First-principles data

Within r2SCAN, thortveitite-type scandium disilicate is found to have a crystallographic density Dx of 3.39 g/cm3, a ΔE vs. competing phases of -31 meV/atom and an energy of cohesion of 6.83 eV per atom. In experiments on it, the density is 3.3 g/cm³ (thortveitite).
MnTaNbO6 (P2_12_12) was studied in HSE06, where its computed energy gap equals 3.66 eV.
C17H14O6 (P-1) was studied in r2SCAN+rVV10, where its shortest H–O distance equals 0.98 Å, its shortest C–H distance equals 1.08 Å, its shortest C–O distance equals 1.26 Å and its C–C nearest-neighbor distance equals 1.36 Å.
Within r2SCAN, Ba2RuO5 (P4/mmm) is found to have a plasma energy ħω_p of 0.48 eV, a √⟨v_F²⟩ of 1.20 ×10⁵ m/s, a λ × ρ0 of 274 ×10⁻¹⁶ Ω m², a lowest free-carrier plasma energy of 0.48 eV, a highest plasma frequency ωp in any direction of 0.49 eV and a ρλ product along the best axis of 257 ×10⁻¹⁶ Ω m².
Within r2SCAN, Li2MnNpO6 (R3) is found to have an electron mass m* in the basal (ab) plane of 2.3 m_e and an electron effective mass me* along the c direction of 1.4 m_e.
Within r2SCAN+rVV10, Sn3As4 (P-43m) is found to have a bulk elastic modulus of 45 GPa.
Zr2NiPdCu2In2(001) (P-4m2) (top layer half a layer of PdCu, then ZrIn) was studied in r2SCAN, where its average surface energy of the two slab faces equals 1.80 J/m^2 and its half the trace of the mean surface stress tensor (tensile positive) equals 2.0 N/m.
Within LDA, SnZn3Se2Te2 (Amm2) (remark: doubtful) is found to have a mean clamped-ion dielectric constant of 11.66 and a n∞ (orientational average) of 3.415.
ZrSn4S4Se6 (P3m1) was studied in DD-RSH-CAM, where its computed largest eigenvalue gap in the neighborhood of the Fermi level equals 1.487 eV and its computed energy gap between occupied and unoccupied states equals 1.487 eV.
NbCu2Al (Fm-3m) was studied in r2SCAN, where its ΔEf equals -0.08 eV per atom.
The (110) surface of TiRh8 (I4/mmm) (22.8 Å film) was studied in PBEsol, where its DOS within ~0.2 eV of EF equals 1.351 states/eV per atom.
TlAcI (P-3m1) was studied in r2SCAN+rVV10 shifted to the HSE06 gap, where its long-wavelength index of refraction equals 3.51, its high-frequency dielectric constant ε∞ equals 12.3, its index of refraction n for 589 nm light equals 3.23, its long-wavelength Δn equals 0.491, its birefringence value (Δn) at λ = 589 nm equals 0.606 and its direct optical absorption onset E_onset at 1 μm⁻¹ equals 1.15 eV.
Sr2Ca5Sn3N2 (Cmmm) was studied in r2SCAN, where its electric field gradient Vzz at Sr equals -16.8 ×10²¹ V/m², its Sr quadrupolar asymmetry parameter ηQ equals 0.01, its Sr quadrupolar coupling magnitude equals 124 MHz, its highest-frequency Sr NQR line equals 20.6 MHz, its electric field gradient Vzz at N equals 1.38 ×10²¹ V/m² and its N quadrupolar asymmetry parameter ηQ equals 0.47.
NaScCl4 (Pbcn) was studied in HSE06, where its computed energy gap equals 5.31 eV.
MgP6N12H4 (Cmce) was studied in r2SCAN, where its dimensionless Fröhlich coupling strength for electrons equals 1.39, its electron polaron binding energy equals 136 meV, its conduction-band polaron mass equals 0.81 m_e and its mean energy of the longitudinal polar phonons equals 97 meV.
Within r2SCAN, Zr2NiAl3 (R-3m) is found to have a width of the photon-energy range with hyperbolic dispersion of 0.00 eV and a mean imaginary part of the interband dielectric function from 800 to 2500 nm of 47.
Within r2SCAN+U, Sr3Mn2TiO9 (P-3m1) is found to have a largest sphere-integrated spin magnetisation of 2.52 Bohr magnetons.
Within r2SCAN, GaAsO4 (gallium orthoarsenate) (P2/c) is found to have a shear modulus of 123 GPa and a Young's modulus E of 313 GPa.
Ni3OF5 (Pmn2_1) was studied in r2SCAN+U, where its c-axis hole mass mh,c equals 2.2 m_e, its hole effective mass along the a axis equals 3.8 m_e and its mh* (∥ b) equals 26 m_e.
Within HSE06 + spin-orbit coupling, holes in the valence band of BaSF (C2/m) is found to have a thermopower S with 1e+18 carriers/cm³ at 600 K of 783 uV/K, a thermopower S with 1e+19 carriers/cm³ at 600 K of 584 uV/K, a thermopower S with 1e+20 carriers/cm³ at 600 K of 385 uV/K and a thermopower S with 1e+21 carriers/cm³ at 600 K of 183 uV/K.
Within r2SCAN, Y2CrS4 (Pca21) is found to have a splitting between the top valence band and the next same-spin band of 0.00 eV.
Mg4HfZrFe2Rh8 (I4/mmm) was studied in PBEsol, where its lattice parameter a equals 6.167 Å, its c-axis lattice parameter equals 12.41 Å, its crystallographic density Dx equals 9.160 g/cm3 and its average nearest-neighbor distance equals 2.655 Å.
Within HSE06, RbTaSCl4 (C2) ((010) in-plane biaxial strain of -2%) is found to have a computed energy gap of 3.47 eV.
Within GLLB-SC, Cd3HgS3Se (R3m) is found to have an electron effective mass m* of 0.11 m_e.